DFT results

r2SCAN run on Sr2Zn3InSn4 (P-4m2) finished: second-order elastic constant C11 = 61.4 GPa, second-order elastic constant C12 = 58.1 GPa, second-order elastic constant C13 = 27.9 GPa, second-order elastic constant C33 = 99.1 GPa, second-order elastic constant C44 = 29.3 GPa, second-order elastic constant C66 = 17.8 GPa
HSE06 run on Li2Pd(OH)6 (P-3) finished: calculated minimum direct band gap = 3.92 eV, bandgap calculated with spin–orbit coupling (SOC) = 3.87 eV
r2SCAN run on La3Pt4Au2 (C2/m) finished: La-5d N(EF) per eV per La atom = 0.54, La-4f N(EF) per eV per La atom = 0.056, Pt-5d N(EF) per eV per Pt atom = 0.21, Au-5d N(EF) per eV per Au atom = 0.088
r2SCAN with HSE06 band edges run on In2GeS4 (Pnma), V_In defect, site 4c at 0.12 0.25 0.64, in the growth that favours it most finished: formation energy with the Fermi level at midgap = 1.60 eV
HSE06 run on Al3Ga3P2As4 (P3m1) finished: calculated lowest direct bandgap = 1.863 eV
r2SCAN run on SrPdGe2 (R-3m) finished: average QTAIM charge of Sr = 1.38 e, average QTAIM charge of Pd = -0.71 e, average QTAIM charge of Ge = -0.33 e
r2SCAN+DMFT at 600 K with U = 5 eV run on Mg3NiO4 (Pm-3m), u: 5.0, double counting: following, bands: r2scan, kelvin: 600 finished: proportion of states on the magnetic ions at the poorer edge of the DMFT band gap, defined as 0 if the gap is absent or set by a broad band = 59 %
HSE06 run on alpha-La2W2O9, S_O defect (site 7 of 9), 1 in 18 finished: lattice parameter a = 7.083 Å, b-axis lattice constant = 7.608 Å, cell length c = 7.269 Å, average nearest-neighbor distance at the doped site = 2.339 Å, relative change in volume per atom = 7.256 %
HISS+SOC run on Mg3Y2Sc (P4/mmm) finished: calculated VBM–CBM gap = 0.00 eV
r2SCAN run on RuPdGa2 (Fm-3m) finished: ΔHf = -0.45 eV/atom
r2SCAN+U run on K2MnBr2F2 (I4/mmm) finished: calculated VBM–CBM gap = 4.49 eV
r2SCAN run on AgCd2AlS4 (I-42m), (110) facet, top layer S, then 2 Cd, from the bulk band edges finished: surface ionization potential = 6.23 eV
PBEsol run on AuSbO4 (C2/c) (remark: doubtful: two programs disagree under PBEsol) finished: directionally averaged linear coefficient of thermal expansion (CTE) at 300 K = 6.338 ppm/K
r2SCAN run on half-Heusler ErNiSb finished: compression modulus = 99 GPa
the Boltzmann equation for a metal (r2SCAN, scaled by Ziman's formula, with PBEsol's spin-orbit correction) run on La3Sb2Te (Immm), spin-orbit: if heavy finished: phonon contribution to the resistivity at 77 K from Ziman's formula with the r2SCAN functional and any spin-orbit coupling (SOC) correction = 4.50 μΩ cm
PBEsol+DMFT run on BaCaMo4O8 (Amm2) finished: max. long-lived d moment (PM state) = 0.723 μ_B, largest instantaneous d-electron local moment = 1.726 μ_B, ratio of the quasiparticle effective mass to the band mass = 2.756